DFT results

* tetragonal TiAl [#129]: PBE volume of the conventional unit cell 66.19 Å³, number of atoms in the cell 4, volume per atom 16.55 Å³
* Er2Ni2In [P4/mbm]: PBE cell volume V 194.5 Å³, number of formula units Z 2
* zinc-blende GaSb [F-43m]: PBE cell volume (8 atoms) 240.1 Å³, volume per atom 30.01 Å³
* W2IrCu [Cmmm]: optB88-vdW conventional cell volume (8 atoms) 117.2 Å³
* hexagonal TaVN2 [#174]: PBEsol unit cell volume (12 atoms) 121.4 Å³
* cubic MgPdCuGe [#216]: LDA volume of the conventional unit cell (16 atoms) 224.9 Å³
* monoclinic Li2VO2 [#12]: PBEsol conventional cell volume (10 atoms) 84.51 Å³, volume per atom 8.451 Å³
* orthorhombic BaRu2O6 [#55]: SevenNet-l3i5 (machine-learned potential) unit cell volume 239.4 Å³, number of atoms in the cell 18, volume per atom 13.30 Å³
* trigonal CsTlTaCl6 [#156]: MS1 cell volume V (9 atoms) 283.6 Å³
* Ir2NiSi6 [I4/mmm]: r²SCAN volume of the conventional unit cell (Z = 2) 261.1 Å³
* alpha′-NaV2O5: RPBE volume of the conventional unit cell 222.1 Å³, number of atoms in the cell 16
* BaAg2InTe4 [I-42m]: r²SCAN+rVV10 cell volume V (16 atoms) 519.4 Å³, volume per atom 32.46 Å³